Calculated properties

Crystal & Symmetry & Theory & Hole transport relaxation time τh [fs] & μh (best axis, full matrix elements) [cm2/V·s] & p-type Seebeck coefficient magnitude predicted by that model for 10¹⁸ carriers/cm³ [μV K⁻¹] & Hole density-of-states effective mass (HSE06 bands) [m₀] & Electron mobility weighted by the density-of-states effective mass to the power 3/2 [cm2/V·s] & Hole mobility weighted by the density-of-states effective mass to the power 3/2 [cm2/V·s] \\
\hline
zinc blende InP & F-43m, #216 & PBEsol, with HSE06's band energies & 69 & 220 & 440 & 0.87 & 140 & 180 \\